{"formula": "Cm2Tc2O7", "sg": "No. 227", "xc": "r2SCAN", "ΔE to next VB (same spin) [eV]": 0.00}
{"formula": "Ba2UMoO6", "sg": "No. 225", "xc": "r²SCAN+U", "ΔE to next VB (same spin) [eV]": 0.46}
{"formula": "K6CoS4", "sg": "No. 186", "xc": "r²SCAN+rVV10", "ΔE to next VB (same spin) [eV]": 0.00}
{"formula": "RbBiCuBr6", "sg": "No. 1", "xc": "r²SCAN+rVV10", "ΔE to next VB (same spin) [eV]": 0.00}
{"formula": "Pt2Cm2O7", "sg": "No. 227", "xc": "r2SCAN", "ΔE to next VB (same spin) [eV]": 0.28}
{"formula": "Li4RuTcO6", "sg": "No. 5", "xc": "r2SCAN", "ΔE to next VB (same spin) [eV]": 0.20}
{"formula": "SrIrO4", "sg": "No. 15", "xc": "r2SCAN", "ΔE to next VB (same spin) [eV]": 0.02}
{"formula": "La3MnGa5O14", "sg": "No. 150", "xc": "r²SCAN+U", "ΔE to next VB (same spin) [eV]": 0.00}
{"formula": "ScZrV2O6", "sg": "P1", "xc": "r²SCAN+U", "ΔE to next VB (same spin) [eV]": 0.06}
{"formula": "Ag2Cr3TaS8", "sg": "No. 53", "xc": "r2SCAN", "ΔE to next VB (same spin) [eV]": 0.04}
{"formula": "ZnMnGa4Se8", "sg": "No. 81", "xc": "r²SCAN+rVV10", "ΔE to next VB (same spin) [eV]": 0.00}
{"formula": "Cs2MoCl4F2", "sg": "No. 12", "xc": "r²SCAN+U+rVV10", "ΔE to next VB (same spin) [eV]": 0.21}
{"formula": "C22H22MnN8O6S2", "sg": "P-1", "xc": "r²SCAN+rVV10", "ΔE to next VB (same spin) [eV]": 0.82, "energy offset to the valence-band maximum of the other spin channel [eV]": 1.81}
{"formula": "ReP2H8Br6", "sg": "No. 225", "xc": "r²SCAN+rVV10", "ΔE to next VB (same spin) [eV]": 0.00}
{"formula": "CsPb2CrBr8", "sg": "No. 2", "xc": "r²SCAN+U+rVV10", "ΔE to next VB (same spin) [eV]": 0.03}
{"formula": "CsRbFeBr4", "sg": "No. 2", "xc": "r²SCAN+U+rVV10", "ΔE to next VB (same spin) [eV]": 0.01}
{"formula": "C14H8Mn2MoN12", "sg": "No. 2", "xc": "r²SCAN+rVV10", "ΔE to next VB (same spin) [eV]": 0.19}
{"formula": "PbOsBr6", "sg": "C2/c", "xc": "r²SCAN+rVV10", "ΔE to next VB (same spin) [eV]": 0.00}
{"formula": "K3Ac2NpS6", "sg": "No. 12", "xc": "r²SCAN+rVV10", "ΔE to next VB (same spin) [eV]": 0.00}
{"formula": "CsGdMgSe3", "sg": "Cmcm", "xc": "r²SCAN+rVV10", "ΔE to next VB (same spin) [eV]": 0.00}
{"formula": "CsSrCo2Br8", "sg": "No. 2", "xc": "r²SCAN+U+rVV10", "ΔE to next VB (same spin) [eV]": 0.00}
{"formula": "Fe2Ti3V(PO4)6", "sg": "No. 1", "xc": "r²SCAN+U", "ΔE to next VB (same spin) [eV]": 0.85, "energy offset to the valence-band maximum of the other spin channel [eV]": 2.51}
{"formula": "KCeP4O12", "sg": "No. 4", "xc": "r²SCAN+U", "ΔE to next VB (same spin) [eV]": 0.00, "energy offset to the valence-band maximum of the other spin channel [eV]": 2.77}
{"formula": "Pa6CCl15", "sg": "I4mm", "xc": "r²SCAN+rVV10", "ΔE to next VB (same spin) [eV]": 0.00, "energy offset to the valence-band maximum of the other spin channel [eV]": 0.11}
{"formula": "Cs3Ba2NpS6", "sg": "No. 12", "xc": "r²SCAN+rVV10", "ΔE to next VB (same spin) [eV]": 0.21}
{"formula": "MgPtCm2O6", "sg": "No. 14", "xc": "r2SCAN", "ΔE to next VB (same spin) [eV]": 0.00}
{"formula": "TlNiRuCl6", "sg": "No. 149", "xc": "r²SCAN+U+rVV10", "ΔE to next VB (same spin) [eV]": 0.02}
{"formula": "AuPuBr6", "sg": "No. 12", "xc": "r²SCAN+rVV10", "ΔE to next VB (same spin) [eV]": 0.41}
{"formula": "FeAuO3", "sg": "C2/m", "xc": "r²SCAN+U", "ΔE to next VB (same spin) [eV]": 0.36}
{"formula": "GdBN2", "sg": "No. 167", "xc": "r2SCAN", "ΔE to next VB (same spin) [eV]": 0.01}
{"formula": "Li2MnRuO6", "sg": "No. 5", "xc": "r²SCAN+U", "ΔE to next VB (same spin) [eV]": 0.29}
{"formula": "CsAgNiCl6", "sg": "P312", "xc": "r²SCAN+U+rVV10", "ΔE to next VB (same spin) [eV]": 0.00}